Simulation summary

crystal  space group  functional  transport spin polarization [%]
Fe3SnV2(PO4)6  P1, No. 1  r²SCAN+U  100